DFT results

When N6 Ti1 Zr5 in C2/m is calculated with DFT (r2SCAN), the small-sphere absorption in water over the 400–700 nm range is 62 μm²/μm³ and the small-sphere absorption in water over the 700–1350 nm range is 1.0 μm²/μm³.
When La2AlSn in Amm2 is calculated with hybrid DFT (HSE06), the calculated E_gap is 0.0 eV.
When As2 La1 Zn2 in P-3m1 is calculated with DFT (r2SCAN), the average Bader volume per La atom is 23.0 Å³, the average Bader volume per Zn atom is 15.7 Å³ and the average Bader volume per As atom is 27.8 Å³.
We ran r2SCAN+rVV10 on Ba2 Mn1 Te5 Zr1 in Cmc2_1 and found that its Bader partial charge averaged over Ba sites is 1.40 e, its Bader partial charge averaged over Mn sites is 0.91 e, its Bader partial charge averaged over Zr sites is 1.83 e and its Bader partial charge averaged over Te sites is -1.11 e.
We ran r2SCAN+rVV10 with HSE06 band edges on HfO2(101) [P4_2/nmc] deposited on RbNdO2(0001) [R-3m] (remark: 4f levels left out) and found that its valence band lineup (HfO2 measured from RbNdO2) is -5.11 eV and its conduction band lineup (HfO2 measured from RbNdO2) is -3.59 eV.
We ran DFT (r2SCAN) on the 193Ir Mössbauer effect in B2 Ir3 Sr1 in P6/mmm and found that its Ir isomer shift δ (vs. Ir metal) is -0.18 mm/s.
We ran DFT (r2SCAN) on Mn4 S1 Se1 Te2 in R3m and found that its formation energy from the elements is -0.7 eV per atom.
We ran DFT (r2SCAN) on Au2 Ca1 in Imma and found that its unscreened free-electron (Drude) plasma energy is 5.34 eV, its lowest of the three principal unscreened plasma energies is 4.57 eV, its ħω of the lowest plasmon is 8.14 eV, its plasmonic figure of merit −ε′/ε″ at 633 nm is 0.16 and its solar absorptance of an opaque sample is 40 %.
We ran AK13 on Ge2 In1 K1 O6 in C2/c and found that its one-third of the trace of the high-frequency dielectric tensor is 3.029 and its polarization-averaged long-wavelength refractive index is 1.740.
Measurements on Y3Fe5O12 (Ia-3d) find an ordered moment of 3.75 μB (garnet, for Fe, octahedral (a) site, polarized neutron diffraction). When YIG (Y3Fe5O12) in Ia-3d is calculated with HSEsol, the Fe spin moment is 3.99 μB.
When Al1 H1 Se1 in Pnnm is calculated with r2SCAN+rVV10, the hull distance is 32 meV atom⁻¹, the cohesive energy Ec is 3.48 eV per atom and the ρ_calc is 3.15 g/cc.
When In1 Lu1 Sn2 in P4/nmm (applied [110]–[001] shear of +3%) is calculated with DFT (r2SCAN), the mean NN distance is 3.105 Å, the minimum first-shell coordination distance d_min of Sn is 3.103 Å and the largest Sn–ligand distance in the first coordination shell is 3.495 Å.